First-principles data

compound, space group, functional, result
BiGaAs₂, #160, rev-vdW-DF2, "volume of the unit cell (hexagonal axes, Z = 3) 311.0 Å³"
Tb₂O₂Se, #164, r2SCAN+rVV10, conventional cell volume 86.60 Å³; number of formula units Z 1
L12 ScPd3, Pm-3m, rev-vdW-DF2, conventional cell volume (Z = 1) 63.20 Å³
Ti₄SnGeAs₂Te₄, #121, LDA, unit-cell volume 465.1 Å³; number of formula units Z 2
PbAtI, #8, r2SCAN+rVV10, unit cell volume (Z = 8) 1044 Å³
Ga₆AlInN₈, #6, PET-OMAD-S+D3(BJ) (machine-learned potential), volume of the unit cell 184.5 Å³; number of atoms in the cell 16
Ca₂Ge, #62, AM05, conventional cell volume 325.3 Å³; number of formula units Z 4
ScZr₂C₃, #139, LDA, unit cell volume 147.4 Å³; number of atoms in the cell 12; volume per atom 12.28 Å³